crystal; method; remark; result
amorphous Ti55N25Si20; r²SCAN; "a learned potential made the glass; this method failed its lab check"; "total thermal conductivity κ_tot at 100 K 1.56 W/(m K); total thermal conductivity κ_tot at 150 K 2.25 W/(m K); total thermal conductivity κ_tot at 200 K 2.87 W/(m K); total thermal conductivity κ_tot at 250 K 3.44 W/(m K); total thermal conductivity κ_tot at 400 K 5.13 W/(m K); total thermal conductivity κ_tot at 500 K 6.26 W/(m K)"
amorphous Ni50B25W17Ta8; r²SCAN; "a learned potential made the glass; this method failed its lab check"; "total thermal conductivity κ_tot at 100 K 1.91 W/(m K); total thermal conductivity κ_tot at 150 K 2.72 W/(m K); total thermal conductivity κ_tot at 200 K 3.49 W/(m K); total thermal conductivity κ_tot at 250 K 4.25 W/(m K); total thermal conductivity κ_tot at 400 K 6.48 W/(m K); total thermal conductivity κ_tot at 500 K 7.95 W/(m K)"
non-crystalline Ta-Ni (49 at.% Ni, balance Ta); r²SCAN; "a learned potential made the glass; this method failed its lab check"; total thermal conductivity κ_tot at 600 K 10.0 W/(m K)
amorphous Ni50B28W22; r²SCAN; "a learned potential made the glass; this method failed its lab check"; "total thermal conductivity κ_tot at 100 K 1.96 W/(m K); total thermal conductivity κ_tot at 150 K 2.79 W/(m K); total thermal conductivity κ_tot at 200 K 3.56 W/(m K); total thermal conductivity κ_tot at 250 K 4.30 W/(m K); total thermal conductivity κ_tot at 400 K 6.48 W/(m K); total thermal conductivity κ_tot at 500 K 7.95 W/(m K)"